Simulation summary

PET-OMat-S (machine-learned potential) predicts that orthorhombic VS (space group Cmcm) has a unit cell volume (Z = 4) of 106.8 Å³.